Task: estimate the r²SCAN result for Ni2Pt5Cu2 intermetallic (C2/m, monoclinic).
Answer: cell volume V (18 atoms) 245.3 Å³

Q: What does PBE give for ZrTa2IrCo8 intermetallic (Cm, monoclinic)?
A: The cell volume V (24 atoms) is 303.8 Å³.

Q: What does r2SCAN+rVV10 give for Cs4SrGe3Se9 (R3, rhombohedral)?
A: The cell volume V (hexagonal axes, Z = 3) is 1671 Å³.

Task: estimate the PBE result for the strontium iodide SrI2 (Pnma, orthorhombic).
Answer: cell volume V (Z = 4) 538.9 Å³ and volume per atom 44.91 Å³

Task: estimate the SevenNet-0+D3(BJ) (machine-learned potential) result for the lead tin titanium oxide Pb3SnTi2O9 (Cmmm, orthorhombic).
Answer: cell volume V (Z = 2) 384.7 Å³ and volume per atom 12.82 Å³

Q: What does r²SCAN give for NaLi2Ba4AgB4S12 (P2_1, monoclinic)?
A: The cell volume V is 1152 Å³ and the number of formula units Z is 2.

Q: What does r²SCAN give for the strontium europium cobalt phosphide SrEuCo4P4 (P4/mmm, tetragonal)?
A: The cell volume V (10 atoms) is 159.6 Å³.

Task: estimate the PBEsol result for the sodium silver selenide Na5Ag3Se4 (P-43m, cubic).
Answer: cell volume V (12 atoms) 276.3 Å³ and volume per atom 23.02 Å³

Task: estimate the TM result for Ti2N2O (P-3m1).
Answer: cell volume V 50.04 Å³ and number of formula units Z 1

Q: What does SevenNet-0 (machine-learned potential) give for Cd2TiGeO6 (R3)?
A: The cell volume V (hexagonal axes, Z = 3) is 362.4 Å³.

Q: What does PET-OMat-S (machine-learned potential) give for the barium lead chloride BaPbCl4 (P4/mmm, tetragonal)?
A: The cell volume V is 189.1 Å³ and the number of formula units Z is 1.

Q: What does r²SCAN give for the barium hafnium oxide Ba2HfO4 (I4/mmm, tetragonal)?
A: The cell volume V (14 atoms) is 233.9 Å³.

Task: estimate the r2SCANh result for Zn4Ta2O9 (P-3c1).
Answer: cell volume V (Z = 2) 325.8 Å³

Q: What does PBEsol give for Hg3S2Se (P-3m1)?
A: The cell volume V (Z = 1) is 126.5 Å³ and the volume per atom is 21.08 Å³.

Task: estimate the PBEsol result for the magnesium cadmium arsenide MgCdAs (F-43m, cubic).
Answer: cell volume V (Z = 4) 279.1 Å³ and volume per atom 23.26 Å³

Task: estimate the r²SCAN result for InBP2 (P-4m2, tetragonal).
Answer: cell volume V 71.41 Å³ and number of formula units Z 1